{"compound": "TiTaMn", "space_group": "Imma", "method": "DFT (r2SCAN)", "hyperbolic bandwidth [eV]": 0.00, "average interband dielectric loss factor ε″ over the 800–2500 nm band": 42}
{"compound": "Y3Ru2", "space_group": "I4/mmm", "method": "r2SCAN+rVV10", "hyperbolic bandwidth [eV]": 0.00, "average interband dielectric loss factor ε″ over the 800–2500 nm band": 29}